Simulation summary

| crystal | space group | functional | result |
|---|---|---|---|
| AuIrSn2 | P-3m1 | DFT (r2SCAN) | formation energy -0.2 eV per atom |
| Ag6SbAsS6 | R3 | DFT (r2SCAN) | gap slope with pressure -106 meV/GPa; computed gap slope with log volume 3.22 eV; computed least direct gap slope with log volume 2.88 eV; hydrostatic bulk modulus 30.3 GPa |